formula & symmetry & system & method & result \\
\hline
Ni4AlGe3 & Cm & - & G0W0 from r2SCAN & excited-electron lifetime at 2 eV from one-shot GW 9.1 fs; inelastic mean free path of electrons at 2 eV from one-shot GW 5.8 nm; inelastic mean free path of electrons at 5 eV from one-shot GW 1.8 nm; G0W0 hole lifetime at 2 eV 4.5 fs; G0W0 hole inelastic mean free path at 2 eV 0.45 nm \\
CaCu4N2 & P42/mnm & start: r²SCAN & G0W0 from r2SCAN & excited-electron lifetime at 2 eV from one-shot GW 7.5 fs; inelastic mean free path of electrons at 2 eV from one-shot GW 2.9 nm; G0W0 hole lifetime at 2 eV 4.5 fs; G0W0 hole inelastic mean free path at 2 eV 0.5 nm; inelastic mean free path of electrons at 5 eV from one-shot GW 1.0 nm \\
Sc$_{2}$In$_{3}$ & P4/m, tetragonal & - & G0W0 from r2SCAN & excited-electron lifetime at 2 eV from one-shot GW 4.4 fs; inelastic mean free path of electrons at 2 eV from one-shot GW 0.9 nm; inelastic mean free path of electrons at 5 eV from one-shot GW 0.5 nm; G0W0 hole lifetime at 2 eV 4.3 fs; G0W0 hole inelastic mean free path at 2 eV 2.5 nm \\
L12 Cu$_{3}$Al & Pm-3m, cubic & - & G0W0 from r2SCAN & excited-electron lifetime at 2 eV from one-shot GW 17.2 fs; inelastic mean free path of electrons at 2 eV from one-shot GW 15.1 nm; inelastic mean free path of electrons at 5 eV from one-shot GW 3.9 nm; G0W0 hole lifetime at 2 eV 22.4 fs; G0W0 hole inelastic mean free path at 2 eV 6.9 nm \\
Sn$_{2}$Sb & I4$_{1}$/amd, tetragonal & - & G0W0 from r2SCAN & excited-electron lifetime at 2 eV from one-shot GW 12.2 fs; inelastic mean free path of electrons at 2 eV from one-shot GW 13.9 nm; inelastic mean free path of electrons at 5 eV from one-shot GW 2.6 nm; G0W0 hole lifetime at 2 eV 9.5 fs; G0W0 hole inelastic mean free path at 2 eV 9.3 nm \\
FeB-type YCu & Pnma & - & G0W0 from r2SCAN & excited-electron lifetime at 2 eV from one-shot GW 2.97 fs; inelastic mean free path of electrons at 2 eV from one-shot GW 1.1 nm; inelastic mean free path of electrons at 5 eV from one-shot GW 0.3 nm; G0W0 hole lifetime at 2 eV 4.0 fs; G0W0 hole inelastic mean free path at 2 eV 1.2 nm \\
LuTe3 & Cmcm & start: r²SCAN & G0W0 from r2SCAN & excited-electron lifetime at 2 eV from one-shot GW 14.6 fs; inelastic mean free path of electrons at 2 eV from one-shot GW 11.4 nm; G0W0 hole lifetime at 2 eV 7.7 fs; G0W0 hole inelastic mean free path at 2 eV 3.6 nm; inelastic mean free path of electrons at 5 eV from one-shot GW 2.2 nm \\
SrCa2Rh & Cmcm & - & G0W0 from r2SCAN & excited-electron lifetime at 2 eV from one-shot GW 4.2 fs; inelastic mean free path of electrons at 2 eV from one-shot GW 1.2 nm; inelastic mean free path of electrons at 5 eV from one-shot GW 0.2 nm; G0W0 hole lifetime at 2 eV 4.6 fs; G0W0 hole inelastic mean free path at 2 eV 0.6 nm \\
ZrGeSb & P4/nmm & - & G0W0 from r2SCAN & excited-electron lifetime at 2 eV from one-shot GW 14.3 fs; inelastic mean free path of electrons at 2 eV from one-shot GW 7.1 nm; inelastic mean free path of electrons at 5 eV from one-shot GW 1.1 nm; G0W0 hole lifetime at 2 eV 6.2 fs; G0W0 hole inelastic mean free path at 2 eV 3.16 nm \\
Sc$_{3}$Se$_{2}$S$_{2}$ & C2/m, monoclinic & start: r²SCAN & G0W0 from r2SCAN & excited-electron lifetime at 2 eV from one-shot GW 1.6 fs; inelastic mean free path of electrons at 2 eV from one-shot GW 0.2 nm; G0W0 hole lifetime at 2 eV 26.4 fs; G0W0 hole inelastic mean free path at 2 eV 8.3 nm; inelastic mean free path of electrons at 5 eV from one-shot GW 0.9 nm \\
MgHf$_{3}$S$_{6}$ & C2/m, monoclinic & start: r²SCAN & G0W0 from r2SCAN & excited-electron lifetime at 2 eV from one-shot GW 1.9 fs; inelastic mean free path of electrons at 2 eV from one-shot GW 1.1 nm; inelastic mean free path of electrons at 5 eV from one-shot GW 0.6 nm \\
Sc$_{3}$OsC$_{4}$ & Immm, orthorhombic & - & G0W0 from r2SCAN & excited-electron lifetime at 2 eV from one-shot GW 7.1 fs; inelastic mean free path of electrons at 2 eV from one-shot GW 1.99 nm; inelastic mean free path of electrons at 5 eV from one-shot GW 0.5 nm; G0W0 hole lifetime at 2 eV 5.2 fs; G0W0 hole inelastic mean free path at 2 eV 2.2 nm \\